First-principles data

| Formula | Space group | Theory | Result |
|---|---|---|---|
| tetragonal Ge2 Na2 Se6 Zn1 | I4/mcm | revPBE | unit cell volume 1294 Å³; number of formula units Z 4 |
| cubic Cs3 Nb1 S4 | I4̄3m | r2SCAN+rVV10 | unit cell volume (Z = 2) 579.0 Å³ |
| cubic Lu1 Mg3 | Pm3̄m | PBEsol | unit cell volume (Z = 1) 95.59 Å³; volume per atom 23.90 Å³ |
| trigonal ordered WS₁.₅Te₀.₅ | P3m1 | rev-vdW-DF2 | unit cell volume (12 atoms) 235.2 Å³ |
| rhombohedral Al3 As1 Ga4 P6 | R3m | r2SCAN | unit cell volume (hexagonal axes, 42 atoms) 868.2 Å³; volume per atom 20.67 Å³ |
| orthorhombic Cr1 Ni1 Rh1 | Cmmm | r2SCAN | unit cell volume 149.8 Å³; number of formula units Z 4 |
| tetragonal Al2 Bi1 Sb1 | I4̄2d | HSE06+D3 | unit cell volume 468.2 Å³; number of formula units Z 4 |
| HfGeSiN4 | Cm | PBEsol | unit cell volume (28 atoms) 298.5 Å³ |
| orthorhombic Ag1 Au4 Hg1 Sc2 Si4 | Imm2 | r2SCAN | unit cell volume 433.5 Å³; number of formula units Z 2 |
| tetragonal Ba1 Hf1 O6 Sr1 Zr1 | P4/nmm | PBEsol | unit cell volume 284.5 Å³; number of formula units Z 2; volume per atom 14.23 Å³ |
| Sr2ZrPbO6 | Fm-3m | PBEsol | unit cell volume 581.0 Å³; number of atoms in the cell 40; volume per atom 14.53 Å³ |
| monoclinic Al2 As2 P1 Sb1 | Cm | PET-MAD-S 1.6 (machine-learned potential) | unit cell volume 292.0 Å³; number of formula units Z 2 |